Computed values

TaNbReIn (P4/nmm, no. 129); r²SCAN; magnetic moment: 0.00 μB per formula unit